Calculated properties

With r2SCAN+rVV10 with HSE06 band edges, we obtain for interstitial titanium in 1T-titanium disulfide (in the growth that favours it most) (remark: further charges may be stable; Its formation energy is below zero at every Fermi level, so either the crystal takes up this defect in bulk, or a competing phase that would limit it isn't listed) a formation energy (EF = Eg/2) of -1.71 eV.
Calculations on Cr on In's site in InAsS4 in I-4 (in the growth that favours it most) with r2SCAN+rVV10 with HSE06 band edges (remark: further charges may be stable) yield a formation energy (EF = Eg/2) of 1.24 eV.
Calculations on a vacancy on the selenium sublattice in CdSc2Se4 in Fd-3m, cubic (in the growth that favours it most) with r2SCAN+rVV10 with HSE06 band edges (remark: further charges may be stable) yield a formation energy (EF = Eg/2) of 1.10 eV.
Calculations on oxygen incorporated on the antimony sublattice in wurtzite indium antimonide in P63mc, hexagonal (in the growth that favours it most) with r2SCAN+rVV10 with HSE06 band edges (remark: further charges may be stable) yield a formation energy (EF = Eg/2) of 2.43 eV.
With r2SCAN with HSE06 band edges, we obtain for hydrogen in an interstitial position in yttrium carbodiimide in C2/m, monoclinic (in the growth that favours it most) a formation energy (EF = Eg/2) of 1.12 eV.
With r2SCAN with HSE06 band edges, we obtain for chlorine incorporated on the oxygen sublattice in La3AlO6 in Cmc21, orthorhombic (site 4a at 0 0.45 0.69, in the growth that favours it most) (remark: further charges may be stable) a formation energy (EF = Eg/2) of 0.47 eV.
Calculations on a vacancy on the magnesium sublattice in magnesium metagermanate ilmenite (in the growth that favours it most) with r2SCAN with HSE06 band edges (remark: further charges may be stable) yield a formation energy (EF = Eg/2) of 2.00 eV.
With r2SCAN with HSE06 band edges, we obtain for O on N's site in Ga2AlN3 in Imm2 (site 4d at 0 0.16 0.76, in the growth that favours it most) a formation energy (EF = Eg/2) of 0.28 eV.
Calculations on fluorine incorporated on the oxygen sublattice in zinc silicate-III (site 8d at 0.16 0.55 0.8, in the growth that favours it most) with r2SCAN with HSE06 band edges (remark: further charges may be stable) yield a formation energy (EF = Eg/2) of -0.03 eV.
Calculations on interstitial H in β-GaSe in P63/mmc (in the growth that favours it most) with r2SCAN+rVV10 with HSE06 band edges yield a formation energy (EF = Eg/2) of 1.76 eV.
Calculations on nickel incorporated on the aluminum sublattice in BaAl2Te4 in P4/nbm, tetragonal (site 2c at 0.75 0.25 0, in the growth that favours it most) with r2SCAN+rVV10 with HSE06 band edges yield a formation energy (EF = Eg/2) of 1.21 eV.
Calculations on boron on the arsenic site in K3BAs2 in C2/c, monoclinic (in the growth that favours it most) with r2SCAN+rVV10 with HSE06 band edges yield a formation energy (EF = Eg/2) of 3.04 eV.
Calculations on hydrogen in an interstitial position in Au3NbTe4 in P-43m, cubic (in the growth that favours it most) with r2SCAN+rVV10 with HSE06 band edges yield a formation energy (EF = Eg/2) of 1.34 eV.
Calculations on sulfur on the oxygen site in Sm2Ti2O5S2 in I4/mmm, tetragonal (site 2a at 0 0 0, in the growth that favours it most) with r2SCAN with HSE06 band edges yield a formation energy (EF = Eg/2) of 1.34 eV.
Calculations on In on Si's site in C40 CrSi2 in P6222 (in the growth that favours it most) with r2SCAN with HSE06 band edges (remark: further charges may be stable) yield a formation energy (EF = Eg/2) of 2.38 eV.
With r2SCAN with HSE06 band edges, we obtain for interstitial erbium in NaErO2 in C2/c, monoclinic (in the growth that favours it most) (remark: further charges may be stable) a formation energy (EF = Eg/2) of 0.33 eV.
Calculations on O vacancy in anti-CdCl2-type Cs2O in R-3m (in the growth that favours it most) with r2SCAN+rVV10 with HSE06 band edges (remark: further charges may be stable) yield a formation energy (EF = Eg/2) of -0.29 eV.
With r2SCAN with HSE06 band edges, we obtain for tungsten in an interstitial position in diamond (carbon) (in the growth that favours it most) a formation energy (EF = Eg/2) of 23.03 eV.
Calculations on interstitial oxygen in Mg2ZnO3 in P-3m1, trigonal (in the growth that favours it most) with r2SCAN with HSE06 band edges yield a formation energy (EF = Eg/2) of 3.46 eV.
With r2SCAN with HSE06 band edges, we obtain for a vacancy on the selenium sublattice in Cd2OSe in I-42d, tetragonal (in the growth that favours it most) (remark: further charges may be stable) a formation energy (EF = Eg/2) of -0.68 eV.
With r2SCAN with HSE06 band edges, we obtain for iron incorporated on the zinc sublattice in cubic spinel zinc thioaluminate (in the growth that favours it most) a formation energy (EF = Eg/2) of 0.00 eV.
With r2SCAN with HSE06 band edges, we obtain for interstitial oxygen in β-tin tetraborate (in the growth that favours it most) (remark: further charges may be stable) a formation energy (EF = Eg/2) of 4.14 eV.
Calculations on Co on Hf's site in CsAgHfTe3 in P21/m (in the growth that favours it most) with r2SCAN+rVV10 with HSE06 band edges (remark: further charges may be stable) yield a formation energy (EF = Eg/2) of 1.32 eV.
With r2SCAN+rVV10 with HSE06 band edges, we obtain for hydrogen in an interstitial position in hafnium disulfide in R-3m, rhombohedral (in the growth that favours it most) (remark: further charges may be stable) a formation energy (EF = Eg/2) of 0.86 eV.
With r2SCAN with HSE06 band edges, we obtain for antimony incorporated on the germanium sublattice in CuGePS in R3m, rhombohedral (in the growth that favours it most) a formation energy (EF = Eg/2) of 1.34 eV.
With r2SCAN with HSE06 band edges, we obtain for sulfur incorporated on the fluorine sublattice in MgAu2F8 in P21/c, monoclinic (site 4e at 0.43 0.7 0.28, in the growth that favours it most) a formation energy (EF = Eg/2) of 5.26 eV.
Calculations on Cr on Ga's site in GaTeCl in Pnnm (in the growth that favours it most) with r2SCAN+rVV10 with HSE06 band edges yield a formation energy (EF = Eg/2) of 1.61 eV.
With r2SCAN with HSE06 band edges, we obtain for sulfur incorporated on the oxygen sublattice in β-beryllium oxide (in the growth that favours it most) a formation energy (EF = Eg/2) of 3.14 eV.
Calculations on Sr on Ag's site in Ag2BeGeS4 in I-4 (site 2c at 0 0.5 0.25, in the growth that favours it most) with r2SCAN with HSE06 band edges (remark: further charges may be stable) yield a formation energy (EF = Eg/2) of 1.44 eV.
With r2SCAN+rVV10 with HSE06 band edges, we obtain for terbium incorporated on the zinc sublattice in ordered Mg0.5Zn0.5Se in I-42d, tetragonal (in the growth that favours it most) (remark: further charges may be stable) a formation energy (EF = Eg/2) of 1.01 eV.
Calculations on a vacancy on the zinc sublattice in CdZn4Te4S in Imm2, orthorhombic (site 4d at 0 0.2 0.05, in the growth that favours it most) with r2SCAN+rVV10 with HSE06 band edges (remark: further charges may be stable) yield a formation energy (EF = Eg/2) of 0.64 eV.
Calculations on a vacancy on the oxygen sublattice in lithium scandate in I41/amd, tetragonal (in the growth that favours it most) with r2SCAN with HSE06 band edges (remark: further charges may be stable) yield a formation energy (EF = Eg/2) of -1.08 eV.